Computed values

[PBEsol] Ti4B2C2O (P-3m1): phonon-limited resistivity at 300 K along the best direction = 10.29 μΩ cm, ratio of the highest to the lowest resistivity by direction = 3.01, phonon-limited resistivity at 77 K by Ziman's formula = 0.50 μΩ cm, rise of the phonon-limited resistivity with temperature at 300 K = 0.503 % per K, Drude lifetime of the electrons at 300 K = 24.4 fs, plasma energy in PBEsol = 3.90 eV